First-principles data

formula; space group; theory; remark; result
tetragonal ZnGe3Si4As2; #119; DFT (r2SCAN); -; magnetic moment 0.00 μB per formula unit
orthorhombic BaMnO2; #74; DFT (r2SCAN); -; total magnetic moment 0.00 μB per formula unit
tetragonal Fe3Co4; #139; AM05; -; magnetic moment per formula unit 14.77 μB
orthorhombic Nb3V2GeSi2; #63; DFT (r2SCAN); the magnetic order is undecided; magnetic moment 0.00 μB per formula unit
monoclinic Rb3FeTi7O17; #8; PBE+U; another spin order may be lower; net magnetic moment 5.01 μB per formula unit
tetragonal YbRuSi3; #107; DFT (r2SCAN); -; magnetic moment 0.00 μB per formula unit
tetragonal strontium dichromate (SrCr2O7); #137; DFT (r2SCAN); -; net magnetic moment 0.00 μB per formula unit
orthorhombic YCo3Si2; #74; DFT-PBE; -; total magnetic moment 0.00 μB per formula unit
rhombohedral Mn3FeGaCrO8; #160; r2SCAN+U; -; total spin moment 12.00 μB/formula unit
tetragonal PtPb2; #140; r2SCAN+rVV10; -; M_tot per f.u. 0.00 μ_B
orthorhombic NbTe3; #63; r2SCAN+rVV10; -; magnetic moment per formula unit 0.00 μB
monoclinic Ti3Pd2Cu2As4; #6; DFT (r2SCAN); -; net magnetic moment 0.00 μB/formula unit
Sr3CdFe2O6; C2/m; DFT-PBE; another spin order may be lower; magnetic moment per formula unit 6.60 μB
Sr2CaRhO6; P21/c; DFT (r2SCAN); -; total magnetic moment 0.00 μB/formula unit
trigonal LiTi2H5; #156; DFT-PBE; -; net magnetic moment 0.00 μB per formula unit
Gd2Th2UO10; Immm; DFT (r2SCAN); -; total magnetic moment per formula unit 0.00 μB
monoclinic Ag2Ni3Mn3FePt(AsO4)2(PO4)4; #3; r2SCAN+U; the magnetic order is undecided; net magnetic moment 0.00 μB per formula unit
rhombohedral NiCu2Mn2O6; #146; B1WC; another spin order may be lower; magnetic moment 2.00 μB/formula unit
rhombohedral KSc2Hf2N5; #166; DFT (r2SCAN); -; magnetic moment per formula unit 0.00 μB
cubic Cs2SrTiCl6; #225; r2SCAN+U+rVV10; -; net moment 0.00 μB/formula unit
LiAlO2; I41/amd; DFT (r2SCAN); -; total spin moment per formula unit 0.00 μB
Fe4Pt4Ni; I4/mmm; HSE12s; -; total spin moment per formula unit 16.44 μB
orthorhombic CaMnAgGe2; #22; DFT (r2SCAN); another spin order may be lower; net moment per formula unit 4.08 μB
orthorhombic Ag3GaSiO5; #33; DFT (r2SCAN); -; net magnetic moment 0.00 μB per formula unit
orthorhombic Ni2Rh2Pd; #71; DFT (r2SCAN); another spin order may be lower; net magnetic moment 3.58 μB per formula unit
rhombohedral FeSc2TaS6; #146; r2SCAN+rVV10; -; total spin moment 3.01 μB/formula unit
Co2InTeSe2; I-4m2; DFT (r2SCAN); -; total spin moment 0.00 μB/formula unit
monoclinic K2Fe6O9; #5; r2SCAN+U; -; net magnetic moment 0.00 μB/formula unit
cubic Nb3Ni4Sb4; #215; DFT-PBE; -; magnetic moment 0.00 μB/formula unit
monoclinic MnO(SO4); #15; DFT-PBE; -; net magnetic moment 0.00 μB/formula unit
monoclinic Ag2ZnSnTe3S; #8; HSE06+D3; -; M_tot per f.u. 0.00 μ_B
CrF3; R-3c; RPBE; in its own antiferromagnetic order; magnetic moment 0.00 μB per formula unit